* monoclinic AgCrTe4 in P2/m: r2SCAN+rVV10 net moment 0.00 μB per formula unit
* hexagonal K4Ra2PbAs4 in P6_3cm: r2SCAN+rVV10 total magnetic moment 0.00 μB/formula unit
* monoclinic Zr2Si7 in C2/m: r2SCAN total magnetic moment 0.00 μB per formula unit
* Ir3Ge7-type trimolybdenum heptaantimonide: SCAN net moment 0.00 μB per formula unit
* cubic MnTl12 in Im-3: MGGAC (remark: another spin order may be lower) net moment 4.17 μB/formula unit
* MnFeAlSb in P21: PBEsol (remark: another spin order may be lower) total magnetic moment 3.62 μB/formula unit
* rhombohedral Cs2Nb3TcO12 in R3m: r2SCAN total spin moment 0.00 μB per formula unit
* rhombohedral nickel cyanamide in R-3m: WC net magnetic moment per formula unit 0.00 μB
* Mg4OsN4 in P-43m: r2SCAN (remark: doubtful; another spin order may be lower) total spin moment 2.0 μB/formula unit
* tetragonal Sc2MnGe2 in P4/mbm: r2SCAN total spin moment per formula unit 0.00 μB
* monoclinic Fe7Ni in C2/m: WC (remark: another spin order may be lower) magnetic moment per formula unit 15.17 μB
* trigonal Na2Sb(AsF6)F6 in P-3: r2SCAN net moment per formula unit 0.00 μB
* monoclinic BeAl2SiN4 in Pc: r2SCAN total magnetic moment 0.00 μB per formula unit
* tetragonal RhPt2CuNi4 in I4/mmm: r2SCAN (remark: another spin order may be lower) net magnetic moment per formula unit 4.63 μB
* hexagonal EuYSi4N7 in P6_3mc: r2SCAN magnetic moment 7.00 μB per formula unit
* tetragonal Mn6ZnGaC2 in P4/mmm: PBEsol (remark: another spin order may be lower) net moment 9.59 μB per formula unit